Calculations on Cu6MnHfSb6F42 in R-3 with r2SCANh yield a unit-cell volume (hexagonal axes) of 2471 Å³ and a number of atoms in the cell of 168.
Calculations on CaI2 in P42/mnm with r2SCAN+rVV10 yield a unit-cell volume (Z = 2) of 250.5 Å³ and a volume per atom of 41.75 Å³.
With r2SCAN meta-GGA, we obtain for Mn3RhPt4 in Cmmm a unit-cell volume of 233.9 Å³ and a number of atoms in the cell of 16.
With r2SCAN meta-GGA, we obtain for Zr2RuZn in P4/mmm a unit-cell volume (4 atoms) of 71.43 Å³.
With r2SCAN+rVV10, we obtain for Zr3Se5 in C2/m a unit-cell volume of 3077 Å³ and a number of formula units Z of 16.
With SOGGA, we obtain for Ca6Sn2O in P-3m1 a unit-cell volume (Z = 1) of 230.3 Å³.
Calculations on L10 PdPt in P4/mmm with r2SCAN meta-GGA yield a unit-cell volume of 30.18 Å³, a number of atoms in the cell of 2 and a volume per atom of 15.09 Å³.
Calculations on SrMn3P2 in C2/m with r2SCAN meta-GGA yield a unit-cell volume of 441.1 Å³, a number of atoms in the cell of 24 and a volume per atom of 18.38 Å³.
With HSE06+D3, we obtain for TlCrS2 in R3m a unit-cell volume (hexagonal axes) of 241.7 Å³ and a number of formula units Z of 3.
With PBE+U, we obtain for Rb3MnZn2F9 in P63/mmc a unit-cell volume (30 atoms) of 475.5 Å³.
Calculations on Mn3Br7 in P-1 with r2SCAN+U+rVV10 yield a unit-cell volume of 272.7 Å³ and a number of formula units Z of 1.
With r2SCAN+U+rVV10, we obtain for V3SeI3Br4 in P1 a unit-cell volume of 315.6 Å³ and a number of formula units Z of 1.